Simulation summary

crystal; space group; functional; optical permittivity ε_opt; lowest zone-center optical phonon frequency [1/cm]; ω_max(Γ) with LO–TO splitting [1/cm]
BaSr7Ac8Ga8Ti8O48; F-43m; PBE0; 4.49; -68; 809